According to DFT (PBEsol), ScInGa2N4 (I-4) has a conventional cell volume of 207.9 Å³ and a number of formula units Z of 2. At the DFT (LDA) level, KP3 (I4/mcm) shows a unit-cell volume (16 atoms) of 429.6 Å³. According to DFT (LDA), BaAuSn2Ge (I4mm) has a conventional cell volume (Z = 2) of 252.5 Å³. At the DFT (r2SCAN) level, MgRhCuGa (F-43m) shows a cell volume (16 atoms) of 222.1 Å³. At the EAM (force field) level, Ti2MoCu (P4/mmm) (remark: doubtful: it relaxed to a cell whose proportions differ from the given one's by over 8%) shows a cell volume V of 63.06 Å³, a number of atoms in the cell of 4 and a volume per atom of 15.77 Å³. According to PET-OMat-S (machine-learned potential), ordered YbSe0.5S0.5 (P4/mmm) has a cell volume of 84.76 Å³ and a number of atoms in the cell of 4. At the DFT (r2SCAN) level, Hg11Te9 (P3m1) shows a volume of the conventional unit cell of 701.4 Å³, a number of formula units Z of 1 and a volume per atom of 35.07 Å³. According to DFT (LDA), ZnCdSe4 (P21/c) has a cell volume V of 259.3 Å³ and a number of formula units Z of 2.